compound	symmetry	system	expt.	functional	remark	result
manganese disulphide	Pmn21	-	MnS2 (hauerite, Pa-3): density = 3.46 g/cm³ (specific gravity)	r2SCAN+rVV10	-	energy above the hull (EAH) 0.0 meV/atom; cohesive energy Ec 4.01 eV/atom; ρ_calc 3.61 g cm⁻³
YAlC	Cmcm	-	-	OFR2	-	DOS within ~0.2 eV of EF 0.130 states/eV per atom
In2Al5As4Bi3	R3m	+1.6% uniaxial strain along [1-100], other dimensions held	-	HSE	-	energy relative to the unstrained structure 2.056 meV/atom; stress along the uniaxial loading direction (positive for tension) 1.535 GPa
Ba4TeAt4	C2/m	-	-	r2SCAN+rVV10	-	ΔHf -1.7 eV/atom
WF6	Pnma	-	-	r2SCAN+rVV10	-	bulk modulus divided by modulus of rigidity 1.51; vl 2.33 km s⁻¹; shear wave velocity 1.38 km s⁻¹; average sound velocity 1.53 km s⁻¹; characteristic Debye temperature Θ 192 K; minimal lattice thermal conductivity (k_min) 0.50 W/m-K
CsScP2SeS6	C2	-	-	r2SCAN+rVV10	-	per-atom electron population of the occupied S(3p) states 4.6; centroid of the occupied S 3p PDOS (E_VBM = 0) -2.10 eV
MoRu	P-6m2	-	-	GGA-PBEsol	without LO-TO splitting	maximum zone-center phonon frequency (no LO-TO splitting) 160 cm^-1
Y4NiIr2	R-3m	-	-	r²SCAN	-	hyperbolic spectral bandwidth Δ(ħω) 0.00 eV; interband ε2 averaged over 800–2500 nm 25
BaY2Hf4S12	C2/m	-	-	r2SCAN+rVV10	-	ΔHf -2.0 eV/atom
LiHfPd2	I4/mmm	-	-	r²SCAN	-	ρ_calc 10.53 g cm⁻³; formation energy with respect to competing phases 42 meV/atom; cohesive energy Ec 4.64 eV/atom; density of states at the Fermi level 0.46 per eV per atom
ordered CaAl0.75Ga0.25AsO	P1	-	-	r²SCAN	-	ρ_calc 3.618 g cm⁻³; mean distance to the closest neighbouring atom 2.084 Å; unit cell dimension a 6.554 Å; lattice constant b 6.801 Å; c lattice constant 6.948 Å; ⟨d⟩ from the Ca site to its 3 NNs 2.315 Å
LiTl2GaI4	P2/m	-	-	r2SCAN+rVV10 shifted to the HSE06 gap	-	calculated absorption onset relative to the band gap 0.34 eV; lowest photon energy with direct absorption coefficient α_dir ≥ 10 μm⁻¹ 3.09 eV; direct contribution to the absorption coefficient at 589 nm 0.31 per μm; ideal solar cell efficiency η (thickness L = 0.5 μm, direct absorption) 15.2 %